Computed values

We ran r²SCAN shifted to the HSE06 gap on Ti-umbite (K2TiSi3O9·H2O) and found that its energy at which direct absorption first reaches 1 per micrometre is 5.40 eV, its calculated absorption threshold measured from the band-gap energy is 0.03 eV, its energy at which direct absorption first reaches 10 per micrometre is 5.47 eV, its linear absorption coefficient (direct transitions, 589 nm) is 0.00 per μm and its photovoltaic efficiency limit of a 0.5 μm film from direct optical transitions is 0.0 %.

When Sr2ZnAl7 [P-4m2] is calculated with r²SCAN, the Im ε_inter at ħω = 0.5 eV is 40, the Im ε_inter at ħω = 0.75 eV is 33, the Im ε_inter at ħω = 1 eV is 21, the Im ε_inter at ħω = 1.25 eV is 19, the Im ε_inter at ħω = 1.5 eV is 20 and the Im ε_inter at ħω = 2 eV is 32.

We ran r²SCAN with HSE06 band edges on scandium-site magnesium (Mg_Sc) in orthorhombic Sc2Mo3O12 and found that its number of unpaired electrons per defect of charge +1 is 0.00, its number of unpaired electrons per defect of charge 0 is 1 and its number of unpaired electrons per defect of charge -1 is 0.00.

We ran r²SCAN on Sr2IrSiSe6 [P2_1] and found that its V/N is 27 A^3/atom.